Calculated properties

formula & symmetry & case & method & remark & result \\
\hline
UMnAl2 & Cmcm & - & r2SCAN & - & reflectance (450 nm) 48 %; reflectance (550 nm) 52 %; reflectance (633 nm) 52 %; reflectance (650 nm) 52 % \\
MoCaSiO5 & C2/c & - & r²SCAN+U & - & formation energy -2.87 eV per atom \\
SnY2Te4 & C2/m & - & r²SCAN and r²SCAN+rVV10 & - & electronic permittivity 10.9; ionic permittivity 19.3; refractive index 3.31; birefringence 0.328; reflectance below the gap 0.287; electronic polarisability 45.0 Å³ per formula unit \\
MoTl2Cl6 & I4/mmm & - & HSE06 & - & sizes of the largest moments within atomic spheres (Mo) 1.37 μB \\
In6CdZn2Y3 & C2/m & -1% axial strain in the [010] direction & PET-OMAD-S (machine-learned potential) & - & volume 22.2 Å³ per atom \\
Ca3Pm2UN6 & C2/m & - & r2SCAN & - & distance to the next valence band 0.09 eV \\
SnIn2MgAs4 & I-42m & Sn antisite on the In site (Sn_In) & HSE06 & - & transition level above valence band (+1/0) 0.92 eV; transition level below conduction band (+1/0) 0.00 eV \\
TaO2(100) deposited on t-HfO2(100) & - & - & r²SCAN+rVV10 with HSE06 band edges & this method failed a lab check: a barrier's change between two metals on one substrate & electron barrier 1.17 eV; hole barrier 5.13 eV \\
non-crystalline Hf17Ti9Si7.3O66.7 & - & - & r²SCAN+rVV10 & a learned potential made the glass & harmonic heat capacity (500 K) 0.454 J/(g K); harmonic heat capacity (600 K) 0.473 J/(g K) \\
Cd2MgSe3 & Cmc2_1 & under biaxial strain of -1% in the (001) plane & r2SCAN & without LO-TO splitting & highest zone-center phonon frequency 286 cm⁻¹ \\
Ba6TeSe3S2 & C2/m & - & r²SCAN+rVV10 & - & isochoric specific heat at 298 K 0.233 J/(g K) \\
Ag2CaSrF6 & P2_1/c & - & HSE06 & - & calculated band gap 4.16 eV \\